{"compound": "Ni(111) on Si-ended La2SiO5(010) (X1 oxyorthosilicate structure)", "method": "r²SCAN+rVV10", "interface spacing [Å]": 1.90}
{"compound": "LaY2Se3", "space_group": "Immm", "method": "r²SCAN+rVV10", "bulk modulus K [GPa]": 83}
{"compound": "BaNb3O6 (001) surface", "space_group": "Immm", "method": "r2SCAN", "specific surface energy [J/m²]": 0.34}
{"compound": "ordered ZnSnAs1.5P0.5", "space_group": "C2", "system": "free holes", "method": "r²SCAN + SOC", "remark": "The undoped crystal's own electrons and holes change the coefficient by 10 μV/K or more up to 10¹⁸ per cm³ at 600 K and up to 10¹⁹ at 900 K, and the second set's often at heavier doping and lower temperature too. Those values hang on the gap, and on giving electrons and holes the same relaxation time. r2SCAN usually makes a gap too narrow. HSE06 gives these bands a gap of 0.95 eV", "largest ratio of power factor to scattering time at 300 K with a thermopower of at least 100 μV/K in magnitude [×10¹⁰ W/(m K² s)]": 7.1, "largest ratio of power factor to scattering time at 600 K with a thermopower of at least 100 μV/K in magnitude [×10¹⁰ W/(m K² s)]": 32}
{"compound": "Ti3Pd12Al", "space_group": "P4/mmm", "method": "r2SCAN", "volume [Å³/atom]": 14.7}
{"compound": "TeOF2", "space_group": "P21", "system": "interstitial O, in the growth that favours it most", "method": "r²SCAN+rVV10 with HSE06 band edges", "remark": "further charges may be stable", "formation energy (charge 0, Fermi level at VBM) [eV]": 2.56, "formation energy (charge -2, Fermi level at VBM) [eV]": 7.28}
{"compound": "MgNb4VO12", "space_group": "P1", "method": "r²SCAN+U", "TN [K]": 8.2, "mean-field ordering temperature [K]": 29, "ΘCW [K]": -25, "magnon band width [meV]": 5.3, "maximum magnon velocity [km/s]": 4.0, "lowest magnon velocity [km/s]": 0.58}
{"compound": "WC-type vanadium(III) nitride (30-31) surface", "method": "r2SCAN", "specific surface energy [J/m²]": 3.32}